Simulation summary

At the r²SCAN+U level, Sr16Co7GeTe8O48 (P-1) shows a cell volume V of 1021 Å³ and a number of formula units Z of 1.
At the r²SCAN+U+rVV10 level, MnSnI4 (C2/m) shows a cell volume V of 451.1 Å³, a number of atoms in the cell of 12 and a volume per atom of 37.59 Å³.